First-principles data

Task: estimate the r2SCAN+SOC result for CuZn2MnSe4 (I-42m).
Answer: anisotropy energy E_ani -0.19 meV per magnetic atom and μ₀M_spin 0.26 T

Task: estimate the DFT-r2SCAN result for Cs2AuF6 (cesium gold fluoride) (#12).
Answer: Néel temperature 1.0 K, mean-field ordering temperature 1.8 K, paramagnetic Curie temperature θ_p -2.6 K, magnon energy bandwidth 1.1 meV, spin-wave velocity along the fastest direction 0.82 km/s and velocity of the slowest spin waves 0.19 km/s

Task: estimate the DFT-r2SCAN result for CaAgF3 (calcium silver fluoride) (#62).
Answer: CBM effective mass 0.55 m_0

Task: estimate the r2SCAN with HSE06 band edges result for a fluorine dopant on an oxygen site (FO) in Bi2S6O21 (#2) (Wyckoff position 2i (0.26, 0.72, 0.44)).
Answer: transition level ε(0/1-) measured from the VBM 3.33 eV and transition level ε(0/1-) measured down from the CBM 2.62 eV

Task: estimate the r2SCAN+rVV10 result for 1L-SnSe on a TaC(100) electrode (remark: the sheet didn't stay whole).
Answer: rigid work of separation 0.811 J/m², height of the monolayer above the substrate surface 2.93 Å, WF of the contact 3.63 eV and ΔE_vac on adding the sheet 0.0862 eV

Q: What does DFT-r2SCAN give for Sr2Ru2Si2C (C2/m)?
A: The CIELAB lightness is 71, the a* coordinate in CIELAB color space is 0.00, the b* (CIELAB color) is 1 and the chroma in the CIE L*a*b* colour space is 1.

Task: estimate the SevenNet-l3i5 (machine-learned potential) result for LiLaRu2O6 (lithium lanthanum ruthenium oxide) (#123).
Answer: bulk elastic modulus 168 GPa

Task: estimate the DFT-r2SCAN result for Ba4Sb6O19 (#197) (remark: without LO-TO splitting).
Answer: ω_max(Γ) 756 cm-1

Q: What does r2SCAN with hybrid band edges give for an a-Lu0.7Al0.3O1.5 gate dielectric on 4H-SiC (remark: a learned potential made the glass)?
A: The valence band discontinuity (barrier for holes) is 2.43 eV.

Q: What does DFT-r2SCAN give for Co2PtSi2 (P4/mbm)?
A: The bulk elastic modulus is 236 GPa.

Task: estimate the DFT-r2SCAN result for Zn5In2S8 (zinc indium sulfide) (#119).
Answer: formation energy -0.9 eV atom⁻¹

Task: estimate the DFT-r2SCAN result for Mg2Co2Al (Immm).
Answer: modulus of elasticity in shear 33.6 GPa, tensile modulus 89.0 GPa, Poisson coefficient 0.32, ρ 4.16 g cm⁻³, hydrostatic bulk modulus 81.1 GPa and A_U 1.0

Q: What does DFT-r2SCAN give for Y2HfS5 (yttrium hafnium sulfide) (#55)?
A: The ρ is 5.13 g cm⁻³, the signed distance to the hull of all other phases (positive above) is 55 meV per atom and the cohesive energy E_c is 5.80 eV atom⁻¹.

Task: estimate the DFT-r2SCAN result for intermetallic Sr2Au4In2Al (#139).
Answer: main component V_zz of the EFG tensor at In 1.39 ×10²¹ V/m², η of the EFG at In 0.00, In quadrupolar coupling constant C_Q (absolute value) 25.9 MHz, highest ν_NQR(In) 4.32 MHz, main component V_zz of the EFG tensor at Al 3.21 ×10²¹ V/m² and η of the EFG at Al 0.00

Task: estimate the r2SCAN+U result for CaMn3Sn4O12 (calcium manganese tin oxide) (#204).
Answer: modulus of elasticity in shear 88.5 GPa, tensile modulus 229 GPa, Poisson coefficient 0.29, ρ 6.08 g cm⁻³, hydrostatic bulk modulus 186 GPa and A_U 0.06

Task: estimate the r2SCAN+D3(BJ) result for a sheet of PtSSe (#164) (3 monolayers).
Answer: cleavage energy 0.5 J/m²